DFT results

- CaYZnAl in P4mm: r2SCAN elastic shear modulus 33.2 GPa, Young's modulus E 81.2 GPa, Poisson ratio (ν) 0.22, density ρ 3.82 g/cm3, bulk modulus −V(∂P/∂V) 49.2 GPa, elastic anisotropy (universal index) 1.3
- In<sub>2</sub>ZnSeS<sub>3</sub> in P2/m: r2SCAN+rVV10 elastic shear modulus 20 GPa, Young's modulus E 52 GPa